According to the study of a defect in DD-RSH-CAM (with r2SCAN+rVV10's lattice and size correction), interstitial Cu in SnBrCl [Pnma] has a defect's donor level by DD-RSH-CAM, below the conduction-band bottom of 0.90 eV, a defect's acceptor level by DD-RSH-CAM, above the valence-band top of 3.03 eV and a defect's deepest level by DD-RSH-CAM, from the nearer band edge of 1.47 eV.
At the PET-OMAD-S (machine-learned potential) level, NbMo3Se2Te6 [P3m1] (remark: doubtful: it includes the strain energy of another functional's geometry) shows an energy of formation of -0.40 eV per atom.
At the r2SCAN+rVV10 level, Ti2Se(110) on top of AlP(110) (remark: this method failed a lab check: work of separation) shows a work of separation of 2.23 J/m².
At the r2SCAN+U level, ScSnMoO6 [P42nm] (at 600 K) shows a median free path (heat carriers) of 23 nm, a median speed (heat carriers) of 3.8 km/s and a median lifetime (heat carriers) of 5.1 ps.
At the r2SCAN+rVV10 level, Y5Ge2Bi2 [Cmce] shows an absorption of a small sphere in water (400 to 700 nm) of 14 μm²/μm³ and an absorption of a small sphere in water (700 to 1350 nm) of 5.4 μm²/μm³.
According to r²SCAN, Sr7Os4O19 [C2/m] (temperature: 300 K) has a lattice thermal conductivity within one 100 nm grain (a) of 1.2 W/(m K), a lattice thermal conductivity within one 100 nm grain (b) of 1.9 W/(m K) and a lattice thermal conductivity within one 100 nm grain (c) of 1.4 W/(m K).
According to SevenNet-l3i5 (machine-learned potential), KVTe2O8 [C2/m] has a shear modulus (Hill average) of 12.17 GPa, a Young's modulus (Hill average) of 30.32 GPa, a Poisson's ratio (Hill average) of 0.245, a longitudinal speed of sound in a polycrystal of 3.097 km/s, a transverse speed of sound in a polycrystal of 1.799 km/s and an elastic Debye temperature of 229.3 K.
At the r2SCAN+rVV10 level, Ta2O5(110) on top of PtO2(100) shows a work of separation of 1.37 J/m², a shortest distance across of 2.00 Å and an interface dipole of -0.697 eV.
At the r2SCAN+U+rVV10 level, HgInVI6 [P312] shows a sizes of spin moments (with spin-orbit coupling, V) of 2.64 μB.
According to r²SCAN, LaCuZn2 [Cmcm] has a calculated band gap of 0.00 eV.
According to r2SCAN+rVV10, ZnPd(NH3)4(C2O4)2·4H2O [I222] has an electrons per atom (filled shells, Pd 4d) of 8.7, a band centre from the valence band top (filled shells, Pd 4d) of -1.06 eV, an electrons per atom (filled shells, C 2p) of 1.9, a band centre from the valence band top (filled shells, C 2p) of -6.58 eV, an electrons per atom (filled shells, O 2p) of 4.9 and a band centre from the valence band top (filled shells, O 2p) of -3.88 eV.
At the r²SCAN level, IrCuSn4 [I4/mcm] shows an electrons per atom (filled shells, Ir 5d) of 8.2, a band centre from the Fermi level (filled shells, Ir 5d) of -3.55 eV, an electrons per atom (filled shells, Cu 3d) of 9.8, a band centre from the Fermi level (filled shells, Cu 3d) of -3.32 eV, an electrons per atom (filled shells, Sn 5s) of 1.5 and a band centre from the Fermi level (filled shells, Sn 5s) of -7.76 eV.